MgCdBeZnS4 (space group I-4) was studied in PET-OMAD-S (machine-learned potential), where its Hill shear modulus equals 27.55 GPa, its E_Hill equals 73.03 GPa, its C11 equals 90.18 GPa, its C12 equals 57.07 GPa, its C13 equals 58.06 GPa and its C33 equals 102.1 GPa.